Computed values

Ru5Co4Ni (space group P4/mmm)
functional: MACE-MPA-0 (machine-learned potential)
conventional cell volume (10 atoms): 125.5 Å³

Ti₄SiN₂ (space group No. 63)
functional: DFT (r2SCAN)
volume of the conventional unit cell (28 atoms): 338.2 Å³
volume per atom: 12.08 Å³

Sn₂(BO₃)F (space group No. 150)
functional: r2SCAN+rVV10
unit cell volume (Z = 1): 94.64 Å³

palmierite-type Ba3Nb2O8 (space group R-3m)
functional: hybrid DFT (HSE06)
volume of the conventional unit cell (hexagonal axes, 39 atoms): 681.2 Å³

Ba2Sr4ReTc5O18 (space group I4/mmm)
functional: hybrid DFT (HSE06)
cell volume V: 754.2 Å³
number of atoms in the cell: 60

Mn3Co4Si (space group I4/mmm)
functional: DFT-LDA
volume of the unit cell (Z = 2): 169.9 Å³

Li₆NiCl₈ (space group No. 225)
functional: SevenNet-0 (machine-learned potential)
conventional cell volume (Z = 4): 1088 Å³

In₈P₅As₃ (space group No. 6)
functional: SevenNet-l3i5 (machine-learned potential)
cell volume V: 442.3 Å³
number of formula units Z: 1
volume per atom: 27.64 Å³

CrSnF₇ (space group No. 74)
functional: DFT (r2SCAN)
volume of the conventional unit cell (36 atoms): 538.9 Å³
volume per atom: 14.97 Å³

Al₂SbAs (space group No. 115)
functional: DFT (PBE)
volume of the conventional unit cell: 106.9 Å³
number of formula units Z: 1

TaMoSn2S8 (space group Pmm2)
functional: r2SCAN+D3(BJ)
unit cell volume: 253.8 Å³
number of formula units Z: 1

ordered Cs₀.₅Rb₀.₅K₂TeH (space group No. 139)
functional: DFT (r2SCAN)
conventional cell volume: 669.9 Å³
number of atoms in the cell: 20
volume per atom: 33.49 Å³

CaAu₆Bi₂ (space group No. 156)
functional: DFT (r2SCAN)
unit cell volume (Z = 2): 385.2 Å³

MgYIr₄ (space group No. 216)
functional: DFT (PBEsol)
volume of the conventional unit cell (Z = 4): 405.3 Å³

Ag₄Zn₇In₄SnTe₁₆ (space group No. 82)
functional: HSEsol
unit cell volume (Z = 2): 1998 Å³
volume per atom: 31.22 Å³

CsErGeSe₃ (space group No. 11)
functional: r2SCAN+rVV10
unit cell volume: 379.7 Å³
number of formula units Z: 2

Lu₈AsP₃Sb₄ (space group No. 139)
functional: PBEsol+SOC
cell volume V: 763.1 Å³
number of formula units Z: 2

Tl₅HF₄ (space group No. 12)
functional: PET-MAD-S 1.6 (machine-learned potential)
volume of the unit cell: 421.4 Å³
number of atoms in the cell: 20

cubic Pt₃Al
functional: MS1
volume of the conventional unit cell (Z = 1): 57.25 Å³

Ga₂AlN₃ (space group No. 119)
functional: DFT (PBEsol)
cell volume (Z = 2): 132.9 Å³

Nd₂AuZnSi₂ (space group No. 187)
functional: hybrid DFT (HSE06)
remark: doubtful: the run may have ended in a false, metastable or unconverged electronic or spin state
conventional cell volume (Z = 1): 138.5 Å³
volume per atom: 23.09 Å³

Mo₂Ga (space group No. 139)
functional: PET-MAD-S 1.6 (machine-learned potential)
unit-cell volume: 91.52 Å³
number of formula units Z: 2
volume per atom: 15.25 Å³

Au5Ag (space group R32)
functional: MACE-MPA-0 (machine-learned potential)
unit-cell volume (hexagonal axes): 325.1 Å³
number of formula units Z: 3

CuLaOTe (space group No. 129)
functional: DFT (PBEsol)
unit cell volume: 156.9 Å³
number of atoms in the cell: 8